Simulation summary

We ran r2SCAN+rVV10 on zirconium disulfide (P63mc) and found that its average Bader charge of Zr is 2.19 e and its average Bader charge of S is -1.10 e.

When mobile holes (h⁺) in CaAl2Ge2 (P-3m1) is calculated with r2SCAN with spin–orbit coupling (remark: The undoped crystal's own electrons and holes change the coefficient by 10 μV/K or more up to 10²⁰ per cm³ at 300 K, up to 10²⁰ at 600 K and up to 10²⁰ at 900 K, and the second set's often at heavier doping and lower temperature too. Those values, of which some even have their sign reversed, hang on the overlap, and on giving electrons and holes the same relaxation time. r2SCAN can close a real gap. HSE06 gives these bands no gap), the highest power factor normalised by the relaxation time at 300 K is 5.0 ×10¹⁰ W/(m K² s), the highest power factor normalised by the relaxation time at 600 K is 15 ×10¹⁰ W/(m K² s) and the highest power factor normalised by the relaxation time at 900 K is 27 ×10¹⁰ W/(m K² s).

When RbMnCl3·2H2O (P-1) is calculated with r2SCAN+U, the Néel temperature is 3.8 K, the MFA critical temperature T_c is 6.8 K, the paramagnetic Curie–Weiss temperature is -2.3 K, the magnon bandwidth W is 1.0 meV, the max. magnon speed is 0.39 km/s and the minimum magnon velocity v_min is 0.10 km/s. As measured, RbMnCl3(H2O)2 (α, Pcca) has a Néel temperature of 4.56 K (NMR).

When ordered Cs0.5K0.5CoBr4 (P-1) is calculated with r2SCAN+U+rVV10 shifted to the HSE06 gap, the refractive index for 589 nm light polarised at an angle of 54° to the a-axis is 2.29, the refractive index for 589 nm light polarised at an angle of 40° to the a-axis is 2.44 and the n(589 nm) at 37° from c is 2.45.